First-principles data

We ran DFT (PBE) on Bi1 O3 Sc1 (space group P63/mmc, no. 194) and found that its unit cell volume (10 atoms) is 156.0 Å³.
When Ba5 Ga5 Ge1 (space group P-6m2, no. 187) is calculated with N12, the unit cell volume is 319.6 Å³ and the number of atoms in the cell is 11.
We ran DFT (PBE) on TiCo4Ni3Si4 (space group Pm) and found that its unit cell volume is 136.2 Å³ and its number of atoms in the cell is 12.
When CrB-type nickel monoboride is calculated with DFT (PBE), the unit cell volume is 64.72 Å³ and the number of atoms in the cell is 8.
When trirutile magnesium bismuthate is calculated with r2SCAN+rVV10, the unit cell volume (18 atoms) is 226.8 Å³ and the volume per atom is 12.60 Å³.
When Al5 As1 Nb3 (space group C2, no. 5) is calculated with HSE06 hybrid DFT, the unit cell volume (Z = 2) is 293.6 Å³ and the volume per atom is 16.31 Å³.
When AgCu2SbS4 (space group I-42m) is calculated with r2SCAN+rVV10, the unit cell volume (Z = 2) is 328.5 Å³ and the volume per atom is 20.53 Å³.
When C16H18O2 (space group C2/c, no. 15) is calculated with r2SCAN+rVV10, the unit cell volume (144 atoms) is 1274 Å³.
When Ga4 Hf1 Sc3 Ta4 (space group I4mm, no. 107) is calculated with DFT (PBEsol), the unit cell volume (Z = 2) is 449.1 Å³.
When ordered Sr0.5Ca0.5O (space group I41/amd, no. 141) is calculated with r2SCAN meta-GGA, the unit cell volume (16 atoms) is 249.9 Å³.
When Ga4 In2 La3 (space group C2/m, no. 12) is calculated with r2SCAN meta-GGA, the unit cell volume is 466.0 Å³ and the number of formula units Z is 2.
We ran r2SCAN meta-GGA on Mg2 N6 Nb3 Sc1 (space group C2/m, no. 12) and found that its unit cell volume (Z = 2) is 254.2 Å³.
We ran DFT-LDA on InAlN2 (space group P3m1) and found that its unit cell volume is 50.65 Å³, its number of atoms in the cell is 4 and its volume per atom is 12.66 Å³.
We ran PET-MAD-S 1.6 (machine-learned potential) on La1 Pd1 (space group Cmcm, no. 63) and found that its unit cell volume is 202.6 Å³, its number of atoms in the cell is 8 and its volume per atom is 25.33 Å³.
We ran HSE06+D3 on C6H10F6N2Si (space group P2/c, no. 13) and found that its unit cell volume is 471.0 Å³ and its number of formula units Z is 2.
We ran DFT (PBE) on chalcopyrite copper gallium sulfide and found that its unit cell volume (16 atoms) is 307.0 Å³.